## VZrGe (I4/mmm)
hybrid DFT (HSE06) results
E_form: -0.80 eV/atom

## BaCaCoO4 (P21/m)
r2SCAN+U results
11 component of the elastic stiffness tensor in Voigt notation: 121 GPa
12 component of the elastic stiffness tensor in Voigt notation: 26.7 GPa
13 component of the elastic stiffness tensor in Voigt notation: 56.3 GPa
22 component of the elastic stiffness tensor in Voigt notation: 78.9 GPa
23 component of the elastic stiffness tensor in Voigt notation: 36.0 GPa
33 component of the elastic stiffness tensor in Voigt notation: 162 GPa

## mullite-type Fe4Bi2O9
revTPSS results
theoretical bandgap energy: 0.94 eV
experimental value: optical gap = 2.13 eV (mullite-type, powder, direct transition, calcined above 873 K, diffuse reflectance)

## UK3O2F5 (I41/a)
DFT (r2SCAN) results
energy above the convex hull: 0.0 meV per atom
crystal binding energy relative to isolated atoms: 4.96 eV/atom
volumetric mass density: 4.26 g/cm3
formation energy with SOC: -3.328 eV/atom
experimental value: density = 4.263 g/cm³ (tetragonal, single crystal, given as specific gravity)

## CuPd2Ta (I4/mmm)
HISS results
remark: without LO-TO splitting
highest-frequency Γ mode without LO–TO splitting: 229 cm^-1

## AgSr2N (R-3m)
r2SCAN+rVV10 results
E_form: -0.50 eV/atom

## V4Ca3SrO12 (Pm)
r2SCAN+U results
volume: 11.0 Å^3/atom

## Zn2AgLa(001) slab (Pnma), 5.1 Å thick
DFT (PBEsol) results
surface formation energy: 1.06 J/m^2

## Cu3NiSe4 (P-43m)
DFT (r2SCAN) results
average Bader volume of Cu: 14.2 Å3
average Bader volume of Ni: 13.4 Å3
average Bader volume of Se: 25.8 Å3

## Ga2Zr (I41/amd)
DFT (r2SCAN) results
interband ε2 at 0.5 eV: 55
interband ε2 at 0.75 eV: 44
interband ε2 at 1 eV: 33
interband ε2 at 1.25 eV: 30
interband ε2 at 1.5 eV: 26
interband ε2 at 2 eV: 23

## GaLaSe2 (Pm), at 600 kelvin
r2SCAN+rVV10 results
a-axis lattice thermal conductivity: 1.7 W/mK
κ_lat (b axis): 1.7 W/mK
lattice thermal conductivity along the c axis: 1.9 W/mK

## hcp Er (0001) with a ζ-Fe2N-type W2C (101) overlayer
r2SCAN+rVV10 results
work of separation W_sep: 4.22 J/m^2
minimum distance across the interface d_min: 2.38 Å
ΔΦ (W2C relative to Er): 1.11 eV

## Al5Pt3Er (Pnma)
DFT (r2SCAN) results
average QTAIM charge of Er: 1.74 e
average QTAIM charge of Pt: -3.77 e
average QTAIM charge of Al: 1.91 e

## V2TiCrO10 (P-4m2)
r2SCAN+rVV10 results
K0: 63 GPa

## BaCsPSe4 (P21/m)
r2SCAN+rVV10 results
volume: 32.6 Å^3/atom

## PdAs2O6 (P-31m)
DFT (r2SCAN) results
slope of ω(P) for the highest-energy phonon: 4.2 cm-1/GPa
Gruneisen parameter of the highest phonon mode: 0.87
smallest Gruneisen parameter of phonon modes at 50 cm-1 and above: 0.31
bulk modulus B: 154 GPa

## Zr2Ir4GaSi3 (P-4m2)
DFT (r2SCAN) results
interband ε2 at 3 eV: 21
interband ε2 at 5 eV: 10

## Ir3TaLa2Si4 (P-4m2)
DFT (r2SCAN) results
principal component of the electric field gradient at the lanthanum site: 3.40 ×10²¹ V/m²
η of the EFG at La: 0.33
La quadrupolar coupling constant CQ (absolute value): 17.0 MHz
highest nuclear quadrupole resonance frequency of lanthanum: 3.59 MHz
η of the EFG at Ta: 0.00

## BeNa2Cl4 (Pnma)
diffusion Monte Carlo on cohesion (with LDA's fixed nodes) results
DMC atomization energy per atom: 3.529 eV/atom

## InAgSbSe4 (Imma)
r2SCAN+rVV10 results
colour parameter L*: 65
color coordinate a*: 0.00
b* (CIELAB color): -6
C* (CIELAB color): 6

## Ti2Sr2Sb2OF2 (I4/mmm), ε_biax = +2% in the (001) plane, all other strains zero
DFT (PBEsol) results
average DOS within approximately ±0.2 eV of the Fermi level: 0.425 states/eV per atom
E(ε) − E(0): 9.492 meV per atom
mean biaxial stress (tension positive): 3.987 GPa

## CuPrS2 (P21/c)
DFT (r2SCAN) results
remark: without LO-TO splitting
highest-frequency Γ mode without LO–TO splitting: 305 cm^-1

## Ga3Ti4Y2N3 (C2/c)
DFT (r2SCAN) results
Y 4d electron count per atom (filled states): 1.9
mean energy of the filled yttrium 4d states measured from the Fermi level: -2.93 eV
Ti 3d electron count per atom (filled states): 2.7
mean energy of the filled titanium 3d states measured from the Fermi level: -2.60 eV
Ga 4s electron count per atom (filled states): 1.1
mean energy of the filled gallium 4s states measured from the Fermi level: -6.91 eV

## Zn6Mg2S5Se3 (P3m1)
DFT (r2SCAN) results
E_form: -1.08 eV/atom